Within r2SCAN meta-GGA, Er and Si on each other's sites in ErSi (space group Cmcm) (charge: 0) is found to have a defect formation energy E_form of a closely spaced antisite pair of 5.03 eV.
Rb2Zn13Se14 (space group P-4m2) was studied in r2SCAN+rVV10, where its crystal density equals 5.21 g cm⁻³ and its E_coh equals 2.97 eV per atom.
Within r2SCAN meta-GGA, FePtAl2 (space group Fm-3m) is found to have a 450 nm reflectance of 51 %, a 550 nm reflectance of 59 %, a 633 nm reflectance of 59 % and a 650 nm reflectance of 60 %.
Within r2SCAN meta-GGA, Tm2Cu(SO4)2(TeO3)2 (space group P-1) is found to have a bulk/shear modulus ratio of 1.62, a longitudinal sound velocity of 4.45 km/s, a S-wave velocity VS of 2.59 km/s, an average sound velocity of 2.87 km/s, a Debye temperature of 364 K and a κph,min of 0.97 W m-1 K-1.
In the lab, CuAl (C2/m) shows a band gap of 0 eV (metallic, no gap). CuAl (space group P4/mmm) was studied in BEEF-vdW, where its calculated bandgap equals 0.00 eV.
Ba2PdP2 (space group C2/m) was studied in r2SCAN+rVV10, where its shortest P–P distance equals 2.25 Å, its shortest Pd–P distance equals 2.42 Å and its shortest Ba–P distance equals 3.23 Å.
Within isotropic Eliashberg theory in r2SCAN, La2PbSe (space group P4/mmm) is found to have an isotropic Eliashberg Tc (r2SCAN) of 0.0 K.
Within r2SCAN+D3(BJ), AuCl3 (space group P21/c) (-0.5% biaxial strain in the (001) plane) is found to have a calculated bandgap of 1.37 eV.
SrAgGe3 (space group I4mm) was studied in r2SCAN meta-GGA, where its C11 equals 83.5 GPa, its C12 equals 58.9 GPa, its C13 equals 48.0 GPa, its C33 equals 99.6 GPa, its C44 equals 34.3 GPa and its C66 equals 19.1 GPa.
SrGeTeO6 (space group P312) (at 600 K) was studied in r2SCAN meta-GGA, where its phonon frequency below which 50% of the heat is carried equals 79 1/cm and its phonon frequency below which 90% of the heat is carried equals 295 1/cm.
a CoAl (110) coating on rock salt-type VC (001) was studied in r2SCAN+rVV10, where its work of separation W_sep equals 2.81 J/m², its Wad (capped at 2γ_metal) equals 2.81 J/m², its contact angle θ equals 87 deg and its interface distance d_int equals 1.48 Å.
Within r2SCAN meta-GGA, La2Mg3Co2 (space group C2/m) is found to have a ρλ figure of merit along the worst transport axis of 41.7 ×10⁻¹⁶ Ω m².
ScRhSi2 (space group Pnma) was studied in r2SCAN meta-GGA, where its ρλ figure of merit along the worst transport axis equals 122 ×10⁻¹⁶ Ω m².
Within r2SCAN meta-GGA, the (112) surface of Ti5GaSb2 (space group I4/mcm) is found to have an electron work function of 3.75 eV.
Within r2SCAN meta-GGA, Ba2Au4GaSn3 (space group P-4m2) is found to have a shortest Au–Ga distance of 2.75 Å, a shortest Au–Sn distance of 2.75 Å and a shortest Ba–Sn distance of 3.65 Å.
the C4H6Mn2O6(010) surface (space group P21/c) (H2O-terminated, with O beneath) was studied in r2SCAN+U+rVV10, where its Mn magnetic moment (topmost sites, within atomic spheres) equals 3.98 μ_B.